Calculated properties

r²SCAN+rVV10 gives Cl6CsLiTi [P312] a unit cell volume (9 atoms) of 268.5 Å³ and a volume per atom of 29.83 Å³.